Calculated properties

Formula & Symmetry & Case & Method & net magnetic moment μ [μB per atom] \\
\hline
MnAu5 & Cmmm & on the lattice of MnPd5 & vdW-DF-C09 & 0.69 \\